DFT results

crystal; space group; system; functional; remark; result; measured
NbIr2B2; C2/m; -; DFT-r2SCAN; -; V/N 12 Å³/atom; -
cubic scandium oxide; Ia-3; O vacancy defect paired with a Si atom occupying a Sc lattice site (v(O)–Si(Sc)); DFT-HSE06; -; "(-1/-3) level relative to the valence band maximum 5.22 eV; (-1/-3) level's depth below the conduction band minimum 0.48 eV"; -
Ge2IrTe2Se2; C2/m; -; r2SCAN+rVV10; -; "volume-normalized absorption cross section of a small nanosphere in water (400–700 nm) 9.5 μm²/μm³; volume-normalized absorption cross section of a small nanosphere in water (700–1350 nm) 7.0 μm²/μm³"; -
Co2TaSi2; I4/mmm; -; DFT-PBEsol; -; "frequency of the lowest Γ-point optical mode (negative values denote imaginary frequencies) 128.5 cm⁻¹; ab-plane electron-phonon resistivity at 300 K 19.56 μΩ·cm; phonon-limited resistivity along the c axis at 300 K 8.156 μΩ·cm; electron-phonon coupling constant λ 0.226; electronic mean free path ℓ at 300 K 9.102 nm"; -
ordered Mg0.8Zn0.2Se; R3m; -; DFT-HSE06; -; "calculated Eg (direct) 2.97 eV; calculated fundamental gap including spin–orbit effects 2.84 eV; mass density 3.60 g/cm^3; ΔE vs. competing phases 12 meV/atom"; -
Zr3Co; Cmcm; -; DFT-r2SCAN; -; E_form -0.1 eV/atom; -
BiSnIrO6; P-31c; -; DFT-r2SCAN; -; "mean Bader charge on bismuth atoms 2.10 e; mean Bader charge on tin atoms 2.53 e; mean Bader charge on iridium atoms 2.03 e; mean Bader charge on oxygen atoms -1.11 e"; -
Ba6AgO2; C2/c; -; r2SCAN+rVV10; -; "energy above the convex hull 55 meV/atom; crystal binding energy relative to isolated atoms 3.73 eV/atom; mass density 3.98 g/cm^3"; -
CaMn2Sb2; P-3m1; -; DFT-HSE06; -; calculated band gap 0.9 eV; -
PbCaF4; I41/amd; -; DFT-r2SCAN; -; V/N 15 Å³/atom; -
YFe3Ge2; P63/mmc; -; DFT-r2SCAN; -; "Y-site Vzz -1.47 ×10²¹ V/m²; quadrupole asymmetry parameter for yttrium 0.00; Ge-site Vzz 1.56 ×10²¹ V/m²; quadrupole asymmetry parameter for germanium 0.00; magnitude of CQ(Ge) 7.37 MHz; highest-frequency Ge NQR line 1.23 MHz"; -
Sc2NiIn; P4/mmm; -; DFT-r2SCAN; -; "Sc-site Vzz 0.65 ×10²¹ V/m²; quadrupole asymmetry parameter for scandium 0.00; magnitude of CQ(Sc) 3.44 MHz; highest-frequency Sc NQR line 0.738 MHz; Ni-site Vzz 0.47 ×10²¹ V/m²; quadrupole asymmetry parameter for nickel 0.00"; -
cubic antiperovskite Sr3SnO; -; -; r2SCAN+rVV10; -; "mass density 4.91 g/cm^3; ΔE vs. competing phases -64 meV/atom; crystal binding energy relative to isolated atoms 4.15 eV/atom"; density 4.78 g/cm³ (perovskite type)
Sc4Rh2PdCu; R-3m; -; DFT-r2SCAN; -; "volume-normalized absorption cross section of a small nanosphere in water (400–700 nm) 25 μm²/μm³; volume-normalized absorption cross section of a small nanosphere in water (700–1350 nm) 7.3 μm²/μm³"; -
Cs2KCmCl6; Fm-3m; -; r2SCAN+rVV10; -; "energy above the convex hull 25 meV/atom; crystal binding energy relative to isolated atoms 3.92 eV/atom; mass density 3.61 g/cm^3; net magnetic moment 7 μB per formula unit; spin-orbit-corrected formation energy per atom -2.461 eV/atom"; -
Ni3Ge; I4/mmm; -; DFT-r2SCAN; -; V/N 11 Å³/atom; -
MnRh5Se8; F-43m; -; DFT-r2SCAN; -; Mn-site Vzz 0.00 ×10²¹ V/m²; -
Sr3SnS4; Pmm2; -; r2SCAN+rVV10; -; "44 component of the elastic stiffness tensor in Voigt notation 18.0 GPa; 55 component of the elastic stiffness tensor in Voigt notation 49.8 GPa; 66 component of the elastic stiffness tensor in Voigt notation 21.1 GPa"; -
Si28BC31P4; P-43m; -; DFT-r2SCAN; -; calculated band gap 0.0 eV; -
RhSbTe; P213; -; DFT-r2SCAN; -; "modulus of rigidity (G) 72.7 GPa; E-modulus 180 GPa; lateral contraction ratio ν 0.24; mass density 8.73 g/cm^3; B 113 GPa; universal elastic anisotropy index 0.18"; RhSbTe (pyrite type): density 8.96 g/cm³ (298 K, X-ray density)
silver indium tungstate (AgInW2O8); P2/c; O vacancy defect (v(O)), 4g (0.15, 0.13, 0.62); r2SCAN with HSE06 band edges; -; PL FWHM (300 K, hole capture, initial charge +1) 0.62 eV; -
YIr4Si2; P42/mnm; -; DFT-r2SCAN; -; "electronic density of states N(EF) with SO coupling 0.45 per eV per atom; binding energy per atom relative to free atoms (SOC included) 6.41 eV/atom"; -
C12H16Br2N2Na2O7S2; C2; -; r2SCAN+rVV10; -; "frequency of the highest phonon mode 3718 cm⁻¹; maximum ωLO(Γ) 3718 cm⁻¹"; -
In3CrF6; R-3; -; DFT-r2SCAN; -; "mass density 5.15 g/cm^3; ΔE vs. competing phases 21 meV/atom; crystal binding energy relative to isolated atoms 3.94 eV/atom"; -
CaCuAg; P21/c; -; DFT-r2SCAN; -; "Ca-site Vzz -1.35 ×10²¹ V/m²; quadrupole asymmetry parameter for calcium 0.53; magnitude of CQ(Ca) 1.33 MHz; highest-frequency Ca NQR line 0.277 MHz; Cu-site Vzz 3.65 ×10²¹ V/m²; quadrupole asymmetry parameter for copper 0.83"; -
AgAuAl; P-6m2; -; DFT-r2SCAN; -; worst-axis resistivity scaling figure of merit ρ0 × λ 14.7 ×10⁻¹⁶ Ω m²; -
BiCoRuO6; P312; at 300 K; r2SCAN+U; -; "50% quantile of the κL-weighted phonon frequency distribution for a 100 nm grain size 85 cm⁻¹; 90% quantile of the κL-weighted phonon frequency distribution for a 100 nm grain size 305 cm⁻¹"; -
Sr4Ti4O11; Amm2; (011) surface plane, half a plane of O termination above Sr2Ti2O; DFT-r2SCAN; -; work function Φ 3.9 eV; -
PdPt5Te12; C2/m; -; r2SCAN+rVV10; -; electronic density of states N(EF) with SO coupling 0.39 per eV per atom; -
CaMg2N2; P-3m1; -; r2SCAN shifted to the HSE06 gap; -; "threshold energy for direct absorption of 1 per micrometer 3.31 eV; calculated absorption onset energy minus bandgap 0.05 eV; threshold energy for direct absorption of 10 per micrometer 4.14 eV; direct absorption coefficient at 589 nm 0.00 per μm; ideal solar cell efficiency for a 0.5 μm thick absorber with direct absorption only 2.2 %"; -
Fe2AlSi; P4/mmm; -; DFT-r2SCAN; metallic, and in good metals electrons carry most of the heat; "Pugh ratio (K/G) 1.63; longitudinal speed of sound 8.18 km s⁻¹; sound velocity vT (shear mode) 4.75 km s⁻¹; average elastic wave velocity vm 5.27 km s⁻¹; Debye temperature 712 K; minimum lattice thermal conductivity 2.0 W m⁻¹ K⁻¹"; -
NaCdMnCl5; C2/c; -; r2SCAN+U+rVV10; -; "effective electron mass at 3° to the [10−1] direction 0.45 m0; effective electron mass in the b direction 0.55 m0; effective electron mass at 9° to the [101] direction 0.56 m0"; -